DFT results

According to r2SCAN+U, Sr4Fe3RuO12 (P4/mmm) has a Js of 0.50 T and a spin polarisation at the Fermi level of -21 %.

According to PBEsol, BaCuZn3 (I4mm) has a lowest zone-center optical phonon frequency (negative if imaginary) of 69.57 cm^-1.

At the PBEsol level, the point defect Sc_Sn in SrSnO3 (Imma) (1/6 substitution) shows an a of 5.712 Å, a unit-cell parameter b of 8.067 Å, a c-axis length of 5.765 Å, an average distance from the dopant site to its 6 nearest neighbors of 2.076 Å and a lattice volume change on a per-atom basis of 0.353 %.

At the r2SCAN level, La3Cu11 (Immm) shows a bare Drude plasma energy of 3.49 eV, a smallest principal Drude plasma energy ħω_p of 2.69 eV, a lowest plasmon energy of 12.21 eV, a plasmonic figure of merit −ε′/ε″ at 633 nm of 0.53, a fraction of incident sunlight absorbed by an opaque specimen of 36 % and a visible light transmittance of a 10 nm film of 32 %.

At the r2SCAN level, RuLiZn2 (P4/mmm) shows a ρλ figure of merit for c-axis transport of 15.69 10⁻¹⁶ Ω m².

At the HSE06 + spin-orbit coupling level, hole carriers in LuBiO2 (R-3m) shows a Seebeck coefficient S at T = 600 K and doping concentration 1e+18 cm⁻³ of -1 uV/K, a Seebeck coefficient S at T = 600 K and doping concentration 1e+19 cm⁻³ of -1 uV/K, a Seebeck coefficient S at T = 600 K and doping concentration 1e+20 cm⁻³ of -1 uV/K and a Seebeck coefficient S at T = 600 K and doping concentration 1e+21 cm⁻³ of -2 uV/K.

According to r2SCAN, Sc2TiN3 (I4/mmm) has a net spin moment of 0.00 μB/atom.

According to PET-OMat-S (machine-learned potential), RhPt5 (P4/mmm) (under biaxial strain of +3% in the (001) plane) has an E_strained − E_unstrained of 14.41 meV per atom and a mean in-plane stress (negative in compression) of 4.542 GPa.

At the r2SCAN+U+rVV10 level, Rb2MnBr3Cl (Ama2) shows a Weiss constant θ of -0.74 K.

At the r2SCAN level, EuBi2O4Cl (P4/mmm) (temperature: 600 K) shows an a-axis lattice thermal conductivity of 4.8 W/m·K, a b-direction phonon thermal conductivity kph of 4.8 W/m·K and a phonon thermal conductivity parallel to c of 0.71 W/m·K.

At the r2SCAN+rVV10 level, SnAtBr (Pnma) shows a theoretical electronic band gap of 2.24 eV.

According to GAM, Ba2Sr2Mg4Si3Ge (I4mm) has a V/N of 27.4 Å³ per atom.

At the PBEsol level, MgZn2SSe2 (I-4m2) shows a lowest zone-center optical phonon frequency (negative if imaginary) of 61.30 cm^-1, a direction-averaged optical dielectric constant of 6.012 and a long-wavelength refractive index n∞ averaged over polarisation directions of 2.452.

According to LDA, RuPt (P4/nmm) has a DOS near EF (about ±0.2 eV) of 0.828 states/eV per atom and an avg. Fermi velocity vF of 5.518 10⁵ m/s.

At the r2SCAN level, La2PdPt3Zn4 (P-4m2) shows an electron occupation of the 5d subshell per lanthanum atom of 2.2, a centre of gravity of the occupied La 5d states with respect to the Fermi energy of -2.90 eV, an electron occupation of the 4f subshell per lanthanum atom of 0.2, a centre of gravity of the occupied La 4f states with respect to the Fermi energy of -2.24 eV, an electron occupation of the 4d subshell per palladium atom of 9.4 and a centre of gravity of the occupied Pd 4d states with respect to the Fermi energy of -3.23 eV.

According to r2SCAN, BaHfGe2O7 (C2) has a vibrational free energy at 50 K of 68 meV per atom, a vibrational free energy at 100 K of 66 meV per atom, a vibrational free energy at 200 K of 55 meV per atom, a vibrational free energy at 298 K of 37 meV per atom, a vibrational free energy at 600 K of -53 meV per atom and a vibrational free energy at 1000 K of -228 meV per atom.

According to r2SCAN+rVV10, C13H12ClN3O3 (Cc) has a H–O nearest-neighbor distance of 0.97 Å, a H–N nearest-neighbor distance of 1.04 Å, a C–H nearest-neighbor distance of 1.08 Å, a C–O nearest-neighbor distance of 1.23 Å, a C–N nearest-neighbor distance of 1.29 Å and a shortest C–C bond length of 1.38 Å.

According to r2SCAN+rVV10, Cd3Se2S (Cc) has an energy above hull (E_hull) of 3 meV per atom, a cohesive energy Ec of 2.82 eV atom⁻¹ and a density of 5.36 g cm⁻³.

At the HSE06 level, the (110) facet of Ag8In3 (C2/m) (film thickness 3.7 Å) shows a theoretical electronic band gap of 0.00 eV.

According to r2SCAN, Mg2Al2S3Te2 (P-3m1) ((0001) in-plane biaxial strain of -2.4%, no out-of-plane cell relaxation) has a theoretical Eg^dir of 3.271 eV.

According to HSEsol, CaScAsF2 (P3m1) has a heat of formation of -2.89 eV atom⁻¹.

At the HSE06+BSE level, H3F2 (P1) shows a binding energy Eb of the lowest-energy direct exciton of 3.507 eV, a spectral position of the lowest-energy bright exciton of 7.570 eV and an index of refraction n at a wavelength of 589 nm accounting for electron-hole attraction of 1.318.

According to r2SCAN, the (110) surface of Cu3Se2 (P-421m) (ending in half a plane of Cu over Se) has a vacuum work function of 5.48 eV.

According to vdW-DF2, B2 CsBr (under biaxial strain of -0.8% in the (110) plane) (remark: doubtful) has a mh* (harmonic average over directions) of 1.394 m_e.